Calculations on a dilute Cr solute in IrO2 (space group P42/mnm) with DFT-r2SCAN (remark: it replaces Ir; with a chemical potential of -0.65 eV for the replaced atom) yield a heat of solution with respect to the pure elemental solute of -4.45 eV.
With DFT-r2SCAN, we obtain for an isolated Mn impurity in YNi4As2 (space group P4_2/mnm) (remark: it replaces Ni; with a chemical potential of 0.0 eV for the replaced atom) a heat of solution with respect to the pure elemental solute of -0.12 eV.
With DFT-r2SCAN, we obtain for a dilute S solute in ScGe2 (space group Cmcm) (remark: it replaces Ge; with a chemical potential of 0.0 eV for the replaced atom) a heat of solution with respect to the pure elemental solute of -1.07 eV.
With r2SCAN+rVV10, we obtain for an isolated La impurity in cubic antiperovskite Ba3SnO (remark: it replaces Ba; with a chemical potential of -0.97 eV for the replaced atom) a heat of solution with respect to the pure elemental solute of -0.91 eV.
With DFT-r2SCAN, we obtain for an isolated Si impurity in CoRu (space group Pmma) (remark: it replaces Co; with a chemical potential of 0.0 eV for the replaced atom) a heat of solution with respect to the pure elemental solute of -1.18 eV.
With DFT-r2SCAN, we obtain for an isolated Cu impurity in Ta3S2 (space group Aem2) (remark: it replaces S; with a chemical potential of -2.18 eV for the replaced atom) a heat of solution with respect to the pure elemental solute of 1.50 eV.
With DFT-r2SCAN, we obtain for an isolated Ge impurity in titanium trialuminide (space group I4/mmm) (remark: it replaces Al; with a chemical potential of -0.34 eV for the replaced atom) a heat of solution with respect to the pure elemental solute of -0.26 eV.
With DFT-r2SCAN, we obtain for an isolated Rh impurity in CsCl-type ruthenium aluminide (remark: it replaces Ru; with a chemical potential of -0.44 eV for the replaced atom) a heat of solution with respect to the pure elemental solute of -1.52 eV.
With r2SCAN+rVV10, we obtain for an isolated Si impurity in chalcopyrite cadmium tin arsenide (remark: it replaces Sn; with a chemical potential of -0.33 eV for the replaced atom) a heat of solution with respect to the pure elemental solute of -0.22 eV.
With DFT-r2SCAN, we obtain for an isolated Sc impurity in SrPdIn4 (space group Cmcm) (remark: it replaces Sr; with a chemical potential of -1.53 eV for the replaced atom) a heat of solution with respect to the pure elemental solute of -0.50 eV.
Calculations on a dilute Te solute in LuNi4B (space group P6/mmm) with DFT-r2SCAN (remark: it replaces Ni; with a chemical potential of -0.3 eV for the replaced atom) yield a heat of solution with respect to the pure elemental solute of -0.09 eV.
With DFT-r2SCAN, we obtain for an isolated Si impurity in awaruite (FeNi3) (remark: it replaces Fe; with a chemical potential of -0.51 eV for the replaced atom) a heat of solution with respect to the pure elemental solute of -1.43 eV.
Calculations on dilute oxygen substituting for nitrogen in WC-type niobium nitride with DFT-r2SCAN (remark: with a chemical potential of -2.17 eV for the replaced atom) yield a heat of solution with respect to the pure elemental solute of -3.50 eV.
With DFT-r2SCAN, we obtain for an isolated Hf impurity in TiW7 (space group Im-3m) (remark: it replaces Ti; with a chemical potential of -0.34 eV for the replaced atom) a heat of solution with respect to the pure elemental solute of 0.29 eV.
With DFT-r2SCAN, we obtain for an isolated Ag impurity in Ba2IrO4 (space group I4/mmm) (remark: it replaces Ir; with a chemical potential of -0.37 eV for the replaced atom) a heat of solution with respect to the pure elemental solute of 0.85 eV.
Calculations on an isolated Au impurity in η2-CuAl with DFT-r2SCAN (remark: it replaces Cu; with a chemical potential of -0.32 eV for the replaced atom) yield a heat of solution with respect to the pure elemental solute of -0.54 eV.
Calculations on an isolated Y impurity in Nb4Ni2N (space group Fd-3m) with DFT-r2SCAN (remark: it replaces Nb; with a chemical potential of -0.46 eV for the replaced atom) yield a heat of solution with respect to the pure elemental solute of 0.38 eV.
With DFT-r2SCAN, we obtain for a dilute Al solute in perovskite SrIrO3 (space group Pnma) (remark: it replaces Ir; with a chemical potential of 0.0 eV for the replaced atom) a heat of solution with respect to the pure elemental solute of -6.51 eV.
Calculations on an isolated Cu impurity in orthorhombic nickel germanide (space group Pnma) with DFT-r2SCAN (remark: it replaces Ni; with a chemical potential of -0.53 eV for the replaced atom) yield a heat of solution with respect to the pure elemental solute of 0.45 eV.
Calculations on a dilute Ga solute in Y8CoIn3 (space group P63mc) with DFT-r2SCAN (remark: it replaces In; with a chemical potential of -1.62 eV for the replaced atom) yield a heat of solution with respect to the pure elemental solute of -1.58 eV.
Calculations on dilute oxygen substituting for boron in Ta3B2 (space group P4/mbm) with DFT-r2SCAN (remark: with a chemical potential of -1.85 eV for the replaced atom) yield a heat of solution with respect to the pure elemental solute of -1.59 eV.
With DFT-r2SCAN, we obtain for an isolated As impurity in V3Au2 (space group I4/mmm) (remark: it replaces V; with a chemical potential of -0.09 eV for the replaced atom) a heat of solution with respect to the pure elemental solute of -0.48 eV.
Calculations on an isolated Cu impurity in η-Mo3Fe3N with DFT-r2SCAN (remark: it replaces Fe; with a chemical potential of 0.0 eV for the replaced atom) yield a heat of solution with respect to the pure elemental solute of 0.21 eV.
Calculations on a dilute Ga solute in NiGe2 (space group Cmce) with DFT-r2SCAN (remark: it replaces Ge; with a chemical potential of 0.0 eV for the replaced atom) yield a heat of solution with respect to the pure elemental solute of -0.58 eV.
Calculations on an isolated Mo impurity in ThRu2Si2 (space group I4/mmm) with DFT-r2SCAN (remark: it replaces Ru; with a chemical potential of -1.35 eV for the replaced atom) yield a heat of solution with respect to the pure elemental solute of 0.43 eV.
With DFT-r2SCAN, we obtain for an isolated Se impurity in α-zirconium (space group P6_3/mmc) (remark: it replaces Zr) a heat of solution with respect to the pure elemental solute of -1.02 eV, a solution energy E_sol at solute saturation of 2.15 eV, a change in volume on solute incorporation of -10.6 Å³ per solute atom and a binding energy E_b of the most strongly bound adjacent solute–vacancy pair of 0.56 eV.
Calculations on an isolated Ca impurity in Cu3Al (space group Pmmn) with DFT-r2SCAN (remark: it replaces Al; with a chemical potential of -0.69 eV for the replaced atom) yield a heat of solution with respect to the pure elemental solute of 1.23 eV.